* β-ZnPrPO (R-3m): r²SCAN shifted to the HSE06 gap (remark: 4f levels left out) calculated absorption onset energy minus bandgap 0.71 eV, threshold energy for direct absorption of 10 per micrometer 3.22 eV, direct absorption coefficient at 589 nm 0.010 per μm, ideal solar cell efficiency for a 0.5 μm thick absorber with direct absorption only 7.9 %
* Co2BaN2 (I4/mcm): r2SCAN ε′(633 nm) 2.1, absorptive part ε2 of the complex permittivity for 633 nm light 15
* LaAsO3 (R3m): r2SCAN E_hull 136 meV/atom, cohesive energy 5.60 eV/atom, calculated density 4.31 g/cm3
* Ca2ScNbO6 (P21/c): r2SCAN calculated density 4.28 g/cm3, formation energy with respect to competing phases -25 meV/atom, cohesive energy 6.59 eV/atom
* B2 IrZr: revTPSS formation enthalpy -0.74 eV/atom
* Al3Cu2 (P-3m1): r2SCAN electron-phonon coupling strength 0.23, percentage of the electron-phonon coupling constant λ from the three lowest branches 31 %, critical temperature for superconductivity 0.00 K, superconducting critical temperature Tc (anisotropic calculation) 0.00 K, renormalized Sommerfeld coefficient γ0(1 + λep) 2.8 mJ/(K² mol of formula units), N(EF) for both spins 0.19 per eV per atom
* GaBe2CsCl6 (C2/c): r²SCAN+rVV10 E_hull 123 meV/atom, cohesive energy 3.56 eV/atom, calculated density 2.41 g/cm3
* GaZr2Te (Cmcm): r²SCAN+rVV10 N(EF) with SOC 0.36 per eV per atom
* Al5Mn2Y (I4/mmm): r2SCAN plasma energy ħω_p 3.09 eV, rms band velocity at the Fermi level 4.58 ×10⁵ m/s, figure of merit ρ0λ 25.3 ×10⁻¹⁶ Ω m², minimum plasma energy ħω_p 1.71 eV, maximum plasma frequency 3.58 eV, figure of merit ρλ along the optimal transport axis 19.1 ×10⁻¹⁶ Ω m²
* NbWCo8 (P4/m): MACE-MPA-0 (machine-learned potential) formation enthalpy 0.00 eV/atom
* amorphous Sn47Zn40In13 oxide: r2SCAN (remark: a learned potential made the glass) dielectric constant κ (static) 13.420
* Li2W2O7 (P-1), F on O's site, site 2i at 0.08 0.71 0.87: HSE06 (+/0) level relative to the valence band maximum 3.60 eV, (+/0) level's depth below the conduction band minimum 1.51 eV
* zinc-blende ZnS (F-43m), Al on Zn's site next to Na on Zn's site: HSE06 E_bind for p-type limit, EF = Ev (positive means attraction) 0.50 eV, E_bind for EF = Ev + Eg/2 (positive means attraction) 0.50 eV, E_bind for n-type limit, EF = Ec (positive means attraction) 0.50 eV, E_bind for neutral pair from neutral constituents (positive means attraction) 3.87 eV
* (100)-oriented Ba2VO9P2 surface (C2/c), terminated by O over O and Ba, from the bulk band edges: HSE06 VBM depth below vacuum 6.13 eV
* Fe6AlGe (P4/mmm): r2SCAN site magnetic moment (max.) 2.70 μB, saturation magnetization 1.80 T, modulus of the electron spin polarization P(EF) 34 %, energy change from FM to the most stable non-FM ordering 138 meV per magnetic atom
* Pu3CrCs2O12 (R-3m): HSE06 calculated band gap Eg 1.90 eV
* CaScO2 (R-3m), (0001) surface: r2SCAN γ_surf 0.93 J/m^2
* PdRuTi4 (P4/mmm): r2SCAN shear modulus 80.3 GPa, Young's modulus E 207 GPa, transverse contraction ratio 0.29, calculated density 7.13 g/cm3, bulk modulus B 162 GPa, universal anisotropy 0.17
* anatase titania (I41/amd), defect pair of the H interstitial and Al replacing Ti: r2SCAN (+/0) level relative to the valence band maximum 0.01 eV
* V3RuN (Pm-3m): LDA cell volume per atom 11.3 Å^3/atom
* TiCeRbS4 (P21/m): r²SCAN+rVV10 electron m* (∥ b) 20 m0, electron effective mass at 3° from the a axis 24 m0
* praseodymium orthoniobate (C2/c): r2SCAN electron effective mass m* 1.30 m0
* tetragonal cadmium silicon arsenide (101) on top of 2H-AgAlO2(10-10): r²SCAN+rVV10 with HSE06 band edges ΔEv (CdSiAs2 relative to AgAlO2) 1.17 eV, ΔEc (CdSiAs2 relative to AgAlO2) -0.258 eV
* CaMnCoP2 (I-4m2): r2SCAN CIELAB lightness L* 72, color coordinate a* 3, CIELAB b* 8, C* (CIELAB color) 9
* WMoS4, neutral S-on-Mo antisite in a sheet, 24-atom cell: rSCAN CBM depth below vacuum 5.04 eV
* RbLiSO3·2H2O (Cm): r2SCAN 4p orbital population per Rb atom (occupied states) 6.0, Rb 4p-band center vs. VBM (occupied states) -9.70 eV, 1s orbital population per H atom (occupied states) 0.4, H 1s-band center vs. VBM (occupied states) -7.65 eV, 3p orbital population per S atom (occupied states) 2.1, S 3p-band center vs. VBM (occupied states) -5.06 eV
* CaPt(PO4)2 (P-3): r2SCAN 11 component of the elastic stiffness tensor in Voigt notation 134 GPa, 12 component of the elastic stiffness tensor in Voigt notation 46.4 GPa, 13 component of the elastic stiffness tensor in Voigt notation 50.7 GPa, 33 component of the elastic stiffness tensor in Voigt notation 103 GPa, 44 component of the elastic stiffness tensor in Voigt notation 37.2 GPa, 14 component of the elastic stiffness tensor in Voigt notation 6.3 GPa
* cubic strontium oxide (100) on top of rhombohedral lithium cobalt oxide (10-14): r²SCAN+rVV10 with HSE06 band edges ΔEv (SrO relative to LiCoO2) 0.473 eV, ΔEc (SrO relative to LiCoO2) 0.995 eV
* rock-salt indium monotelluride (100) on MoSi2-type TaNi2(001): r²SCAN+rVV10 work per unit area to separate the interface into two free surfaces 2.38 J/m^2, minimum distance across the interface d_min 2.59 Å, contact potential difference Φ(InTe) − Φ(TaNi2) -0.66 eV
* TaCoTe2 (P21/c): r²SCAN+rVV10 largest sphere-integrated spin magnetic moment 1.05 μB, energy change from the most favourable altermagnetic order to the most favourable competing order -2.5 meV per magnetic atom
* Li3PaSn2Te6 (C2/m): HSE06 calculated band gap Eg 1.09 eV
* In7P3As4 (R3m), neutral In vacancy (site 2 of 7), 42-atom cell, chemical potentials of the pure elements: MACE-MPA-0 (machine-learned potential) defect formation enthalpy ΔHf 2.54 eV